DFT results

r2SCAN+U run on LiMn3O2F3 (space group P-4m2, tetragonal) finished: volumetric mass density = 3.98 g/cm³, decomposition energy (negative if stable) = 82 meV per atom
LDA run on GeSi4C (space group P3m1, trigonal), arsenic on the germanium site (As_Ge), 1 of 4 replaced finished: substitutional energy = 1.02 eV
an independent-particle absorption spectrum (r2SCAN+rVV10, shifted to HSE06's gap) run on Pb2InBr5 (space group I4/mcm, tetragonal), gap: HSE06, wavelength: 589, thickness: 500 finished: calculated absorption onset offset E_onset − E_g = 0.12 eV, variation of the optical absorption onset with polarisation = 0.19 eV, absorption coefficient at 589 nm = 0.00 per μm, maximum theoretical power conversion efficiency (PCE) of a solar absorber layer 500 nm thick = 1.7 %, refractive index n (λ = 589 nm) = 2.57, refractive-index anisotropy at 589 nm = 0.072
r²SCAN run on K2H2TeO5 (space group P-1, triclinic) finished: self-trapping energy of the hole polaron = 1.33 eV, self-trapped hole level depth = 3.39 eV
r²SCAN run on HfWNb2N4 (space group P-6m2, hexagonal) finished: bulk modulus B = 326 GPa
EAM (force field) run on Pt2CuAg (space group P4/mmm, tetragonal) finished: bulk modulus B = 215 GPa
PBE run on SnAl2C2 (space group P-3m1, trigonal) (remark: doubtful: it includes the strain energy of another functional's geometry) finished: ΔE_f = 0.37 eV atom⁻¹
r²SCAN run on HfTi2N2 (space group Immm, orthorhombic) finished: ΔE_f = -1.68 eV atom⁻¹
r²SCAN run on La2SSe2 (space group P-6m2, hexagonal), under biaxial strain of +1.2% in the (10-10) plane finished: calculated band gap = 1.55 eV
Boltzmann equation in PET-MAD, on a structure that the potential relaxed and DFT didn't run on NiAsP7 (space group C2/m, monoclinic), temperature: 300 finished: mean lattice thermal conductivity κ_L at 300 K (BTE, machine learning potential) = 16.61 W/(m K), lattice contribution to the thermal conductivity at 300 K, maximum over all directions (Boltzmann transport, machine-learnt potential) = 35.08 W/(m K), min. principal κ_L (300 K, BTE, MLIP) = 5.56 W/(m K), κ_L anisotropy (max/min) at 300 K from the phonon BTE with an ML potential = 6.31, MLIP-BTE average κ_lat at 300 K with no isotope scattering = 16.71 W/(m K), mode-averaged relative phonon linewidth ⟨Γ/ω⟩ (MLFF + BTE, 300 K) = 0.6 %
PBEsol run on ThNi4Zn (space group P-6m2) finished: ΔE_f = -0.40 eV atom⁻¹
r²SCAN run on FeCoIr2 (space group P4/mmm, tetragonal) finished: magnetization M = 0.00 Bohr magnetons per atom
r²SCAN run on RhTh2N2 (space group I4/mmm, tetragonal) finished: ρ(300 K) for 8 nm × 8 nm wire from r2SCAN = 20.6 uOhm cm
a learned potential, harmonic, on a structure that the potential relaxed and DFT didn't run on BaSrHf2O6 (space group C2/m, monoclinic) finished: MLIP-predicted lowest ω_opt(Γ) (< 0 if imaginary) = 49 cm⁻¹, highest zone-centre mode wavenumber from an ML force field neglecting LO/TO splitting = 836 cm⁻¹, lowest cell-doubling zone-boundary phonon frequency (MLIP, imaginary modes shown as negative) = 30 cm⁻¹, most negative phonon frequency (MLIP, 0 if no imaginary modes) = 0 cm⁻¹, highest phonon wavenumber calculated with a machine-learning force field = 836 cm⁻¹, average phonon frequency from a machine-learning interatomic potential = 293 cm⁻¹
r2SCAN+U, with Eu²⁺ and U = 5 eV run on Eu2SF2 (space group P-3m1) finished: electronic band gap from Hubbard-corrected r2SCAN with 4f states included = 2.12 eV
Boltzmann equation in r2SCAN+rVV10 run on SrCa2Bi2 (space group P-3m1, trigonal), temperature: 300 finished: direction-averaged lattice thermal conductivity κ_L at 300 K from dispersion-corrected r2SCAN = 2.58 W/(m K)